Computed values

Zr2Te (space group P63/mmc) was studied in PET-OMat-S (machine-learned potential), where its lowest optical phonon at the zone centre (negative if imaginary) equals 70.63 cm⁻¹.
Within r2SCAN+SOC, trigonal Na3AlB2O6 (space group P-3m1) is found to have a valence spin splitting of 0.00 meV, a valence spin splitting coefficient α of 0.00 eV Å, a conduction spin splitting of 0.00 meV and a conduction spin splitting coefficient α of 0.00 eV Å.
ScB12 on SiGe(001) was studied in r2SCAN with HSE06 band edges (remark: this method failed its lab check), where its electron barrier equals 0.56 eV and its hole barrier equals 0.47 eV.
Within r2SCAN, orthorhombic Sc4NS3 (space group Cmmm) (in the unit cell of Sc4BS3) is found to have a mean distance to the nearest neighbour of 2.448 Å and a mean distance from the N site to its 6 nearest neighbours of 2.350 Å.
hexagonal lithium iodide (LiI) (space group P63/mmc) was studied in r2SCAN+rVV10, where its nearest neighbours (Li–I) equals 2.98 Å.
monoclinic barium calcium nitride BaCaN4 (space group C2) was studied in r2SCAN, where its mean on site force constant (Ba) equals 107 N/m, its mean on site force constant (Ca) equals 79 N/m and its mean on site force constant (N) equals 334 N/m.
Be at the Al position (Be_Al) in olivine-type magnesium thioaluminate (4c site at fractional coordinates (0.41, 0.25, 0.91), growth optimized for forming this defect) was studied in r2SCAN with HSE06 band edges, where its formation energy with Fermi level in mid gap equals 0.23 eV.
monoclinic rubidium uranium bromide RbUBr4 (space group C2/c) was studied in r2SCAN+U, where its hole mass (along c) equals 0.092 m_e, its hole mass (normal to the bc plane) equals 9.1 m_e and its hole mass (along b) equals 10 m_e.
Within r2SCAN+U+rVV10, monoclinic Mn5Te4O12Cl2 (space group P21/c) is found to have a mean electron mass of 2.10 m_e.
tetragonal intermetallic HfIrPdZn (space group I-4m2) was studied in r2SCAN, where its interband ε2 (0.5 eV) equals 20, its interband ε2 (0.75 eV) equals 22, its interband ε2 (1 eV) equals 36, its interband ε2 (1.25 eV) equals 27, its interband ε2 (1.5 eV) equals 22 and its interband ε2 (2 eV) equals 19.
Within r2SCAN, tetragonal cadmium mercury zinc sulfide CdHgZn2S4 (space group P-42m) (+1.8% shear, axes [110] and [001]) (remark: without LO-TO splitting) is found to have a top optical phonon of 306 cm-1.
Within PBEsol, tetragonal intermetallic Y2Co2Pd (space group I4/mmm) is found to have a volume of 18.4 Å³/atom.
A (10-10)-oriented surface of trigonal magnesium silver chloride MgAgCl3 (space group P-31m) (thickness t = 22.7 Å) was studied in HSEsol, where its surface ionization energy equals 8.29 eV.
orthorhombic yttrium tungsten nitride YWN3 (space group Ama2) was studied in r2SCAN, where its isochoric specific heat at 298 K equals 0.291 J/(g K).
Mg vacancy in columbite-type MgV2O6 (space group Pbcn) was studied in HSE06, where its transition level above valence band (+4/+3) equals 0.68 eV, its transition level below conduction band (+4/+3) equals 2.89 eV, its transition level above valence band (+3/+2) equals 0.86 eV, its transition level below conduction band (+3/+2) equals 2.70 eV, its transition level above valence band (+2/-2) equals 1.37 eV and its transition level below conduction band (+2/-2) equals 2.19 eV.
ThCl4 (space group I41/a) was studied in HSE06, where its theoretical band gap equals 5.42 eV.
Ti5FeIr4 (space group P4/mmm) was studied in r2SCAN, where its bulk modulus equals 212 GPa.
Within r2SCAN, tetragonal strontium rhodium palladium nitride Sr2RhPdN (space group P4/mmm) is found to have an elastic constant (C11) of 112 GPa, an elastic constant (C12) of 28.9 GPa, an elastic constant (C13) of 36.5 GPa, an elastic constant (C33) of 318 GPa, an elastic constant (C44) of 20.3 GPa and an elastic constant (C66) of 24.8 GPa.
Ru at the Mo position (Ru_Mo) in 2H-molybdenum disulfide (space group P63/mmc) was studied in r2SCAN+rVV10 with HSE06 band edges, where its unpaired electrons (charge +2) equals 0.00, its unpaired electrons (charge +1) equals 1, its unpaired electrons (charge 0) equals 0.00 and its unpaired electrons (charge -1) equals 1.
Within r2SCAN, monoclinic GaAsO4·H2O (space group C2/c) is found to have an electron mass (at 10° from [10−1]) of 0.39 m_e, an electron mass (along b) of 0.41 m_e and an electron mass (at 4° from [101]) of 0.47 m_e.
the tetragonal CuInS2(110)/cubic CuCl(110) heterojunction was studied in r2SCAN+rVV10 with HSE06 band edges (remark: this method missed its lab check), where its valence offset (film less substrate) equals 0.00 eV and its conduction offset (film less substrate) equals -1.18 eV.
orthorhombic PtGeTe (space group Pca21) was studied in r2SCAN, where its mean electron mass equals 0.50 m_e.
L12 Al3Ho was studied in r2SCAN, where its shear modulus equals 72.6 GPa, its Young's modulus equals 170 GPa, its Poisson ratio equals 0.17, its density equals 5.44 g/cm³, its hydrostatic bulk modulus equals 85.4 GPa and its universal anisotropy index equals 0.00. Experiment gives Al3Ho (Pm-3m) a density of 5.324 g/cm³ (cubic, X-ray density).
tetragonal strontium yttrium germanide SrY2Ge2 (space group P4/mbm) was studied in r2SCAN, where its mean Bader charge (Sr) equals 1.13 e, its mean Bader charge (Y) equals 1.28 e and its mean Bader charge (Ge) equals -1.80 e.
Within r2SCAN+rVV10, a (101)-oriented surface of orthorhombic lead chloride (terminated by Cl over Pb) is found to have a theoretical gap at face of 3.55 eV.
Within r2SCAN+rVV10, tetragonal strontium silver bismuth antimonide Sr2Ag4BiSb3 (space group P-4m2) is found to have a shear modulus of 19.5 GPa, a Young's modulus of 52.7 GPa, a Poisson ratio of 0.35, a density of 7.47 g/cm³, a hydrostatic bulk modulus of 59.6 GPa and a universal anisotropy index of 0.18.
Mobile holes (h⁺) in orthorhombic germanium monoxide (GeO) (space group Pca21) was studied in HSE06+SOC, where its Seebeck coefficient at 900 K (doping 1e+18 per cm³) equals 633 μV/K, its Seebeck coefficient at 900 K (doping 1e+19 per cm³) equals 435 μV/K, its Seebeck coefficient at 900 K (doping 1e+20 per cm³) equals 240 μV/K and its Seebeck coefficient at 900 K (doping 1e+21 per cm³) equals 81 μV/K.
Within r2SCAN+U, Ca2NiMoO6 (space group R3) is found to have a density of 4.41 g/cm³ and an energy above competing phases of 131 meV/atom.
orthorhombic intermetallic Mg5PdPt6 (space group Immm) was studied in r2SCAN, where its mean Bader charge (Mg) equals 1.63 e, its mean Bader charge (Pd) equals -0.32 e and its mean Bader charge (Pt) equals -1.30 e.
Within r2SCAN+U, TiVF6 (space group R-3) is found to have a Curie temperature of 76 K, a mean field temperature of 88 K, a Curie Weiss temperature of 88 K, a magnon bandwidth of 22 meV, a spin wave stiffness of 104 meV Å² and an exchange stiffness of 1.1 pJ/m.
rhombohedral cadmium mercury zinc telluride CdHg2Zn2Te5 (space group R3m) was studied in SevenNet-0 (machine-learned potential), where its elastic constant C44 equals 9.77 GPa, its Poisson's ratio (Hill average) equals 0.366, its longitudinal speed of sound in a polycrystal equals 2.809 km/s, its transverse speed of sound in a polycrystal equals 1.291 km/s and its elastic Debye temperature equals 134.1 K.
orthorhombic barium iron nitride Ba2Fe2N3 (space group Cmce) was studied in r2SCAN (remark: has imaginary modes), where its most imaginary phonon frequency equals -199 cm-1 and its highest phonon frequency equals 746 cm-1.